Calculated properties

Q: What does r2SCAN meta-GGA give for Ca2BiPO6 [Cmc2_1]?
A: The unit cell volume is 565.3 Å³ and the number of formula units Z is 4.